Simulation summary

crystal	space group	functional	result
Sc3Au2Al3	P-62m, hexagonal	r2SCAN	unit cell volume 154.2 Å³; number of formula units Z 1
La2CuOsSi6	Amm2, orthorhombic	PET-OMAD-S (machine-learned potential)	cell volume 348.6 Å³; number of atoms in the cell 20
Cu6S2HCl	C2, monoclinic	PET-OMat-S (machine-learned potential)	unit cell volume 287.3 Å³; number of formula units Z 2
Ga2AlSb2As	P3m1, trigonal	revTPSS	cell volume 322.8 Å³; number of formula units Z 2
orthorhombic CrAs	-	HSE06	conventional cell volume 136.0 Å³; number of formula units Z 4; volume per atom 17.00 Å³
Pt7Sn	Fm-3m, cubic	r2SCAN	unit cell volume 505.6 Å³; number of formula units Z 4; volume per atom 15.80 Å³
Mg2LaCu	F-43m, cubic	LDA	unit cell volume 340.0 Å³; number of atoms in the cell 16
Sc3S4	I-43d, cubic	PBEsol	cell volume (Z = 4) 474.3 Å³
HgTe	F-43m	HISS	cell volume V (Z = 4) 276.2 Å³; volume per atom 34.53 Å³
SrYZn	I4/mmm	HSE06	unit cell volume (12 atoms) 398.7 Å³
Ti3CrZn2C	Fd-3m, cubic	PBE	cell volume 1556 Å³; number of formula units Z 16
Cd3SSe2	Immm, orthorhombic	PBEsol	volume of the conventional unit cell (Z = 2) 255.9 Å³; volume per atom 21.32 Å³
LaPtAuCd2	I4mm, tetragonal	r2SCAN	unit-cell volume (Z = 2) 227.3 Å³
CrB-type YCo	Cmcm, orthorhombic	PBEsol	cell volume V (Z = 4) 153.9 Å³
URuSb	P-62m, hexagonal	r2SCAN	volume of the conventional unit cell (Z = 3) 190.1 Å³
Li2ClBr	Amm2, orthorhombic	PET-OMat-S (machine-learned potential)	unit-cell volume 165.2 Å³; number of formula units Z 2